DFT results

CrMnIr6 (P-6m2) | DFT (r2SCAN) | net magnetic moment μ: 0.09 μ_B/atom
orthorhombic TiAl (No. 62) | DFT (r2SCAN) | real part of the dielectric function at 633 nm: 3.6 | dielectric loss factor ε″ at 633 nm wavelength: 21
C12H6O2S2 (P21/c) | r2SCAN+rVV10 | electron mass 2° off the c-axis: 7.6 mₑ | electron effective mass along b: 10 mₑ | effective mass of conduction electrons along a direction inclined 2° to the reciprocal lattice vector a*: 29 mₑ
orthorhombic Y$_{11}$Cu$_4$Zn$_9$ (No. 65) | DFT (r2SCAN) | average QTAIM charge of Y: 1.50 e | average QTAIM charge of Cu: -1.37 e | average QTAIM charge of Zn: -1.22 e